Simulation summary

DFT (PBEsol) gives Sb [I4/mmm] (remark: doubtful: it relaxed to a cell whose proportions differ from the given one's by over 8%) a unit-cell volume of 52.85 Å³ and a number of atoms in the cell of 2. DFT-LDA gives Ge5MgSe4Te2 [Pmm2] a cell volume V of 278.4 Å³ and a number of atoms in the cell of 12. r2SCAN meta-GGA predicts that Ta2CrMn2Co [C2/m] has a unit-cell volume (Z = 2) of 154.8 Å³ and a volume per atom of 12.90 Å³. DFT-LDA predicts that La2RuTiO6 [Fm-3m] has a volume of the unit cell (40 atoms) of 466.7 Å³. r2SCAN+D3(BJ) predicts that alpha-cesium tin tribromide has a unit-cell volume of 194.9 Å³ and a number of atoms in the cell of 5. vdW-DF predicts that LaAuO [P4/nmm] has a conventional cell volume (6 atoms) of 132.0 Å³. PET-OMAD-S (machine-learned potential) gives InBBi2 [R3m] a volume of the unit cell (hexagonal axes) of 317.6 Å³ and a number of formula units Z of 3. r2SCAN+rVV10 gives GeBiSbTe4 [Cm] a unit cell volume of 908.1 Å³ and a number of atoms in the cell of 28. PET-OMat-S (machine-learned potential) gives Hf2AlN3 [Immm] a volume of the conventional unit cell of 129.3 Å³ and a number of formula units Z of 2. r2SCAN meta-GGA predicts that CaCuGe [P4/nmm] has a conventional cell volume of 119.3 Å³, a number of atoms in the cell of 6 and a volume per atom of 19.89 Å³. HSE06 hybrid DFT gives Fr9BiSb2 [Immm] a unit cell volume (Z = 2) of 1295 Å³ and a volume per atom of 53.95 Å³. SevenNet-l3i5 (machine-learned potential) gives BaSrZr2O6 [I-42m] a conventional cell volume of 297.6 Å³, a number of formula units Z of 2 and a volume per atom of 14.88 Å³. DFT (PBE) gives AgBiOS [P4/nmm] a volume of the unit cell of 146.2 Å³ and a number of atoms in the cell of 8. rev-vdW-DF2 gives Ti2TaNbTe2 [P4mm] a cell volume (6 atoms) of 126.1 Å³. DFT (PBEsol) gives RbNa2AuO2 [Pnnm] a unit cell volume (12 atoms) of 225.6 Å³. r2SCAN meta-GGA predicts that Cr4VWS12 [Amm2] has a unit cell volume of 657.7 Å³ and a number of atoms in the cell of 36. DFT (PBEsol) gives Sc2Pd4SnGe [P4/mmm] a conventional cell volume of 131.0 Å³ and a number of formula units Z of 1. r2SCAN meta-GGA predicts that GdNi2Ga [Pnma] has a volume of the conventional unit cell (16 atoms) of 258.1 Å³ and a volume per atom of 16.13 Å³. r2SCAN meta-GGA gives SrAl2Si2 [P-3m1] a conventional cell volume (Z = 1) of 113.0 Å³. DFT-LDA gives AlB2N3 [Cm] a volume of the conventional unit cell (Z = 2) of 104.4 Å³. r2SCAN+rVV10 predicts that IrCuAs4 [P2/m] has a unit-cell volume (6 atoms) of 106.9 Å³. r2SCAN meta-GGA predicts that CuSbF6 [Fm-3m] has a unit cell volume (Z = 4) of 524.8 Å³. r2SCAN meta-GGA predicts that BaSrBiMgO6 [F-43m] has a volume of the conventional unit cell of 563.2 Å³ and a number of formula units Z of 4. DFT (PBE) gives FeSbAsS [P4/nmm] a cell volume V (Z = 2) of 161.9 Å³.